wurtzite CdS (P63mc) | r2SCAN | thermal-expansion term (dE_g/dT)_TE at 300 K -0.03 meV/K | zero-point lattice expansion (ZPLE) contribution to the band gap ZPR -11 meV | lattice-expansion term of the band-gap renormalisation at 300 K -14 meV
carbon (C) (Fd3̄m, No. 227) | r2SCAN | constant-volume temperature coefficient of the bandgap at 300 K -0.08 meV/K | electron-phonon zero-point renormalization of the band gap (fixed lattice) -335 meV | constant-volume vibrational band-gap renormalisation at 300 K -342 meV
icosahedral boron arsenide (B₆As) | r2SCAN | dE_g/dT at 300 K -0.23 meV/K | ΔE_g(ZPR) -172 meV | E_g(300 K) − E_g(static lattice) -202 meV | temperature-induced bandgap shift from 0 K to 300 K -30 meV | mean optical dielectric constant 7.40